Calculated properties

* cubic Ba3Fe2O5Br2 [I213, #199]: r2SCAN+U mean Bader basin volume (Ba) 25.9 Å³, mean Bader basin volume (Fe) 10.1 Å³, mean Bader basin volume (O) 17.0 Å³, mean Bader basin volume (Br) 37.0 Å³
* rhombohedral calcium magnesium scandium oxide CaMgSc4O8 [R3m, #160]: r2SCAN meta-GGA mean Bader basin volume (Ca) 10.6 Å³, mean Bader basin volume (Mg) 5.7 Å³, mean Bader basin volume (Sc) 8.8 Å³, mean Bader basin volume (O) 15.5 Å³
* tetragonal Mg2HfFeRh4 intermetallic [P4/mmm, #123]: r2SCAN meta-GGA mean Bader basin volume (Mg) 5.0 Å³, mean Bader basin volume (Hf) 12.7 Å³, mean Bader basin volume (Fe) 11.5 Å³, mean Bader basin volume (Rh) 21.1 Å³
* monoclinic C12H11N5O [P21, #4]: r2SCAN+rVV10 mean Bader basin volume (C) 9.4 Å³, mean Bader basin volume (H) 5.8 Å³, mean Bader basin volume (O) 12.9 Å³, mean Bader basin volume (N) 16.4 Å³
* trigonal La3ZnIn2 intermetallic [P-3m1, #164]: r2SCAN meta-GGA mean Bader basin volume (La) 26.4 Å³, mean Bader basin volume (Zn) 28.3 Å³, mean Bader basin volume (In) 35.9 Å³
* vacancy-ordered double perovskite Rb2PdI6: r2SCAN+rVV10 mean Bader basin volume (Rb) 29.5 Å³, mean Bader basin volume (Pd) 16.2 Å³, mean Bader basin volume (I) 44.9 Å³
* hexagonal Zr2Ti3Al intermetallic [P-62c, #190]: r2SCAN meta-GGA mean Bader basin volume (Zr) 19.7 Å³, mean Bader basin volume (Ti) 17.5 Å³, mean Bader basin volume (Al) 22.3 Å³
* trigonal francium thallium bromide FrTl3Br8 [P-3m1, #164]: r2SCAN+rVV10 mean Bader basin volume (Fr) 47.7 Å³, mean Bader basin volume (Tl) 27.3 Å³, mean Bader basin volume (Br) 43.7 Å³